Calculated properties

MgGa2Cl6 (C2/c) by r²SCAN+rVV10 -> magnitude of the Ga quadrupole coupling constant 45.3 MHz, highest ν_NQR(Ga) 23.9 MHz